Calculated properties

HSE06 gives interstitial Cl in amorphous Al3O3N (remark: this method failed its lab check in oxides; a learned potential made the glass; the carrier often lies away from the defect) a standard deviation of the (+1/-1) trap level above E_V among sites of 0.58 eV.

r2SCAN gives Mg3BN3 (No. 123) (at 300 K) a lattice contribution to the thermal conductivity along a within one grain of size 100 nm of 13 W/(m K), an intragranular κ_lat along the b axis (grain size 100 nm) of 13 W/(m K) and a single-grain lattice thermal conductivity κ_l (c axis, 100 nm grain) of 7.3 W/(m K).

r2SCAN+rVV10 with HSE06 band edges predicts that an AgGaS2(101)/ZnSe(110) junction has a valence-band offset (film minus the substrate) of -0.205 eV and a conduction-band offset (film minus the substrate) of -0.275 eV.

r2SCAN predicts that Ca2Co4B4ON (No. 65) (-1.2% uniaxial strain along [100]) has a softest optical mode frequency at q = 0 (negative if unstable) of 178.6 cm^-1.

r2SCAN gives NpNi2Si2 (No. 139) a CIELAB lightness of 72, a colour parameter a* of 2, a CIELAB b* (+ yellow, − blue) of 4 and a C* of 4.

HSE06 gives Mg on Hf's site next to Si on Hf's site in HfZrO4 (Pc) (an ordered alloy) a defect magnetic moment μ in the q = -2 state of 0 μ_B.

PBEsol gives Fe8Co3Pt2Ni3 (No. 38) a net magnetic moment μ of 1.76 μB per atom.

HSE06 predicts that Li on Mg's site in Cu2MgSiTeSe3 (Cm) has an acceptor level (0/−) above E_v of 0.08 eV and an acceptor level (0/−) below E_c of 1.70 eV.

PBEsol+SOC gives D019 Fe3Ga (No. 194) a net magnetic moment μ of 1.59 μB per atom.

r2SCAN gives Ba2Pd6InSi (No. 166) a ΔE_f of -0.66 eV atom⁻¹.

r2SCAN predicts that Li5Si2As4 (No. 12) has an EFG tensor eigenvalue V_zz for Si of -1.95 ×10²¹ V/m² and an EFG asymmetry parameter η at the Si site of 0.07.

r2SCAN gives ThTiGe3 (No. 194) a net magnetic moment μ of 0.00 μB per atom.

r2SCAN with HSE06 band edges predicts that a Sb-on-Sn substitution in AgSnO(AsO4) (No. 15) (in equilibrium with the phases into which the crystal would decompose) (remark: further charges may be stable) has a defect formation energy at the valence band maximum (q = +1) of -1.42 eV.

SevenNet-0 (machine-learned potential) predicts that In4BiSb2Se (No. 121) has a second-order elastic constant C44 of 8.61 GPa, a highest Γ-point phonon frequency of the simulation cell of 147.1 cm^-1, a mixing energy relative to In4Sb3Se and In4Bi3Se in the I-42m structure of 3.274 meV atom⁻¹, a ν_H of 0.382, a longitudinal wave speed c_L in a polycrystal of 2.825 km/s and a polycrystalline shear wave velocity of 1.236 km/s.

AM05 predicts that Sr2YScNi4Zn2 (No. 21) has a volume of 19.4 A^3/atom.

r2SCAN gives ScIrBi (F-43m) an interband contribution to ε_2 at 0.5 eV of 7.4, an interband contribution to ε_2 at 0.75 eV of 25, an interband contribution to ε_2 at 1 eV of 9.4, an interband contribution to ε_2 at 1.25 eV of 4.0, an interband contribution to ε_2 at 1.5 eV of 2.5 and an interband contribution to ε_2 at 2 eV of 6.2.

r2SCAN with HSE06 band edges predicts that Mg on Y's site in Y4Al2O9 (P21/c) (site 4e at 0.34 0.13 0.94, in the growth that favours it most) (remark: further charges may be stable) has a defect formation energy at the valence band maximum (q = +1) of 1.31 eV, a defect formation energy at the valence band maximum (q = 0) of 2.20 eV and a defect formation energy at the valence band maximum (q = -1) of 3.73 eV.

SevenNet-l3i5 (machine-learned potential) gives RuRhCo2Al4 (I4/mmm) (-0.75% biaxial strain in the (001) plane) a volume of 12.6 A^3/atom.

r2SCAN predicts that the ScCo3C(111) surface (No. 221) (a half-occupied layer of C termination above ScCo3) has an isotropic surface stress f (tensile positive) of 1.6 N/m.

r2SCAN gives K3InW2O9 (No. 164) an E_above_hull of 25 meV atom⁻¹, a crystal binding energy relative to isolated atoms of 5.37 eV atom⁻¹, a mass density of 6.40 g/cm^3 and a DFT+SOC formation energy of -2.261 eV atom⁻¹.

r2SCAN predicts that VAuZn (No. 63) has a D(E_F) with spin-orbit interaction of 0.56 per eV per atom.

MACE-MPA-0 (machine-learned potential) predicts that Cu6SnO8 (Fm-3m) has an incompressibility of 126 GPa.

r2SCAN+rVV10 shifted to the HSE06 gap predicts that CdAsBr (No. 11) has a computed energy difference ΔE (absorption onset minus band gap) of 0.21 eV, an optical absorption edge at 10 μm⁻¹ (direct transitions only) of 2.98 eV, a 589 nm absorption coefficient due to k-conserving transitions of 3.0 per μm and an ideal solar cell efficiency η (thickness L = 0.5 μm, direct absorption) of 22.6 %.

r2SCAN gives tolovkite (IrSbS) (No. 198) an Ir 5d PDOS per atom integrated over occupied states of 8.0, a centre of gravity of the occupied Ir 5d states with respect to the top of the valence band of -2.36 eV, a Sb 5s PDOS per atom integrated over occupied states of 1.6, a centre of gravity of the occupied Sb 5s states with respect to the top of the valence band of -9.07 eV, a Sb 5p PDOS per atom integrated over occupied states of 3.0 and a centre of gravity of the occupied Sb 5p states with respect to the top of the valence band of -3.35 eV.